First-principles data

We ran r2SCAN meta-GGA on the mercury zinc oxide HgZn3O4 (Pmn21) and found that its volume of the unit cell is 208.8 Å³ and its number of formula units Z is 2.
When SnPbSi4C5Ge (Cm) is calculated with DFT (PBEsol), the cell volume V (24 atoms) is 328.7 Å³.